Q: What does PBEsol give for Zn2Au2Ba3As4 (No. 164) (remark: doubtful: differences from other cells or methods may come from unequal k-meshes, smearings or other settings)?
A: The minimum optical phonon frequency ω_min at the Γ point (imaginary modes negative) is 31.70 cm⁻¹.

Q: What does PET-OMat-S (machine-learned potential) give for ordered Ga0.75Al0.25N (No. 160) (+1.6% strain applied along the [11-20] axis)?
A: The minimum optical phonon frequency ω_min at the Γ point (imaginary modes negative) is 104.2 cm⁻¹.

Q: What does HSE06 give for ordered Zr0.5Ti0.5V2Mo3 (No. 12)?
A: The minimum optical phonon frequency ω_min at the Γ point (imaginary modes negative) is 116.9 cm⁻¹.

Q: What does r2SCAN give for HfZnN2 (No. 166)?
A: The minimum optical phonon frequency ω_min at the Γ point (imaginary modes negative) is 53.05 cm⁻¹.

Q: What does HSE06 give for Rh2BaAs (No. 166) (at the lattice parameters of BaRh2Sb)?
A: The minimum optical phonon frequency ω_min at the Γ point (imaginary modes negative) is 40.23 cm⁻¹.

Task: estimate the SevenNet-l3i5 (machine-learned potential) result for GaAl3As4 (P-3m1).
Answer: minimum optical phonon frequency ω_min at the Γ point (imaginary modes negative) 47.24 cm⁻¹

Q: What does HSE06+D3(BJ) give for ordered Sr0.5Ca0.5I0.25Br1.75 (No. 8)?
A: The minimum optical phonon frequency ω_min at the Γ point (imaginary modes negative) is 26.90 cm⁻¹.

Q: What does MACE-MPA-0 (machine-learned potential) give for YbHgSn (P63mc) (+2% biaxial strain in the (0001) plane)?
A: The minimum optical phonon frequency ω_min at the Γ point (imaginary modes negative) is 51.71 cm⁻¹.

Task: estimate the HSE06 result for Ga2FeSi (No. 194) (biaxially strained by -3.6% in the (0001) plane).
Answer: minimum optical phonon frequency ω_min at the Γ point (imaginary modes negative) 114.5 cm⁻¹

Task: estimate the HSE06 result for bismuth oxysulfide (No. 58) (+1% [001] uniaxial strain, lateral dimensions fixed).
Answer: minimum optical phonon frequency ω_min at the Γ point (imaginary modes negative) -33.37 cm⁻¹

Q: What does PBEsol give for Cu5AgPt2 (No. 123)?
A: The minimum optical phonon frequency ω_min at the Γ point (imaginary modes negative) is 87.22 cm⁻¹.

Q: What does PET-MAD-S 1.6+D3(BJ) (machine-learned potential) give for Cs2H2FCl3 (No. 42)?
A: The minimum optical phonon frequency ω_min at the Γ point (imaginary modes negative) is 30.51 cm⁻¹.

Q: What does MACE-MPA-0 (machine-learned potential) give for TiCdSi2O7 (No. 5)?
A: The minimum optical phonon frequency ω_min at the Γ point (imaginary modes negative) is 11.01 cm⁻¹.

Task: estimate the PBEsol result for TaW3 (Cmcm).
Answer: minimum optical phonon frequency ω_min at the Γ point (imaginary modes negative) 142.3 cm⁻¹, electron-phonon interaction constant lambda 0.175 and electron mean free path at 300 K 26.06 nm

Task: estimate the PBEsol result for HfSr4Ge3O12 (No. 2).
Answer: minimum optical phonon frequency ω_min at the Γ point (imaginary modes negative) 24.34 cm⁻¹, direction-averaged optical dielectric constant 4.524 and zero-frequency electronic refractive index (directional average) 2.127

Task: estimate the PBEsol result for CuAgSb (No. 216).
Answer: minimum optical phonon frequency ω_min at the Γ point (imaginary modes negative) 114.3 cm⁻¹, electron-phonon interaction constant lambda 0.334 and electron mean free path at 300 K 13.11 nm